Simulation summary

r2SCAN meta-GGA run on tetragonal BaBe2B2O6 in P4_2/nmc finished: net spin moment = 0.00 Bohr magnetons per atom